Simulation summary

DFT-r2SCAN run on Hf3TiIn (Imm2), +1% uniaxial strain along [100] finished: lowest zone-center optical phonon frequency (negative if imaginary) = 53.54 cm-1
HSEsol+SOC run on Ta2Sn (P63/mmc, No. 194) finished: lowest zone-center optical phonon frequency (negative if imaginary) = -96.79 cm-1
r2SCAN+D3(BJ) run on HfS3 (P21/m), +1.8% shear strain between [100] and [010] finished: lowest zone-center optical phonon frequency (negative if imaginary) = 73.00 cm-1
PET-OMAD-S (machine-learned potential) run on PtAg2Au2 (Cm, No. 8) finished: lowest zone-center optical phonon frequency (negative if imaginary) = 87.98 cm-1
DFT-r2SCAN run on SrHfF6 (Fm-3m, No. 225), in the CaHfF6 lattice finished: lowest zone-center optical phonon frequency (negative if imaginary) = -108.8 cm-1, ε∞ (isotropic average) = 1.889, mean long-wavelength refractive index = 1.375, optical anisotropy Δn (ne − no) = 0.000
DFT-PBEsol run on NaAs3O4Br2 (Amm2, No. 38) finished: lowest zone-center optical phonon frequency (negative if imaginary) = -126.7 cm-1, ε∞ (isotropic average) = 6.766, mean long-wavelength refractive index = 2.601
DFT-PBEsol run on TaW3Co8 (P-4m2, No. 115) finished: lowest zone-center optical phonon frequency (negative if imaginary) = -66.04 cm-1
PET-OMAD-S (machine-learned potential) run on zinc-blende AlSb, +1.5% shear deformation between [110] and [001] finished: lowest zone-center optical phonon frequency (negative if imaginary) = 308.4 cm-1
r2SCAN+D3(BJ) run on chalcopyrite CuBSe2, (001)-plane biaxial strain: +1.5% finished: lowest zone-center optical phonon frequency (negative if imaginary) = 74.79 cm-1, ε∞ (isotropic average) = 8.783, mean long-wavelength refractive index = 2.964
PET-OMat-S (machine-learned potential) run on PdAl4Si (P4/mmm, No. 123) finished: lowest zone-center optical phonon frequency (negative if imaginary) = 121.2 cm-1
DFT-PBEsol run on Hf3SnO8 (I-42m, No. 121) finished: lowest zone-center optical phonon frequency (negative if imaginary) = 54.26 cm-1
DFT-PBEsol run on Heusler-type Mn3Si, -3.6% uniaxial deformation along [001], cell otherwise fixed finished: lowest zone-center optical phonon frequency (negative if imaginary) = 235.5 cm-1